formula & symmetry & theory & V$_{zz}$ at the Y nucleus [×10²¹ V/m²] & EFG asymmetry parameter η at the Y site & V$_{zz}$ at the Cu nucleus [×10²¹ V/m²] & EFG asymmetry parameter η at the Cu site & abs(C$_{Q}$) for Cu [MHz] & maximum copper nuclear quadrupole resonance (NQR) frequency [MHz] \\
\hline
Cu4 Y1 & I4/mmm & r2SCAN meta-GGA & -6.31 & 0.00 & -1.52 & 0.17 & 8.10 & 4.07 \\